DFT (r2SCAN) predicts that Al1 C1 Ta1 Zr1 (space group P$\bar{6}$m2) has an electric field gradient V$_{zz}$ at Zr of 3.86 ×10²¹ V/m², a η of the EFG at Zr of 0.00, a magnitude of the Zr quadrupole coupling constant of 16.4 MHz, a highest NQR transition frequency for Zr of 4.93 MHz, an electric field gradient V$_{zz}$ at Ta of 6.89 ×10²¹ V/m² and a η of the EFG at Ta of 0.00.
DFT (PBEsol) predicts that PtN2 (space group Pa-3) (+1% uniaxial strain along [001]) (remark: doubtful) has a hole conductivity effective mass (directional harmonic mean) of 0.259 m_e.
PET-MAD-S 1.6 (machine-learned potential) predicts that Hf2 N3 Sc1 (space group P$\bar{3}$m1) has a lowest zone-centre optic mode frequency (negative when imaginary) of 107.3 cm-1.
LAK predicts that InAl4PAs4 (space group Cm) has a hole conductivity effective mass (directional harmonic mean) of 0.327 m_e.
r²SCAN+rVV10 gives Cs1 Na1 Rb1 Sb1 (space group P$\bar{3}$m1) a magnitude of the Rb quadrupole coupling constant of 4.45 MHz, a highest NQR transition frequency for Rb of 2.23 MHz, an electric field gradient V$_{zz}$ at Na of 1.73 ×10²¹ V/m², a η of the EFG at Na of 0.00, a magnitude of the Na quadrupole coupling constant of 4.36 MHz and a highest NQR transition frequency for Na of 2.18 MHz.
hybrid DFT (HSE06) predicts that B1 Ba1 S4 Sc1 (space group P2$_{1}$/m) has a high-frequency dielectric constant of 5.59, an optical index n of 2.37, a linear birefringence of 0.132, an optical reflectivity at photon energies below E$_{g}$ of 0.165 and an electronic polarizability volume of 21.3 Å³ per formula unit.
r²SCAN+rVV10 predicts that Nb1 Se3 (space group P2$_{1}$/m) (at 300 K) has a median group velocity v$_{g}$ of the heat carriers in the direction of maximum thermal conductivity of 1.7 km s⁻¹ and a median phonon lifetime (heat-carrying modes, κ$_{max}$ direction) of 15 ps.
DFT (r2SCAN) gives CaNi6Sb4 (space group P-6m2) a R at λ = 450 nm of 41 %, a R at λ = 550 nm of 44 %, a R at λ = 633 nm of 46 % and a R at λ = 650 nm of 47 %.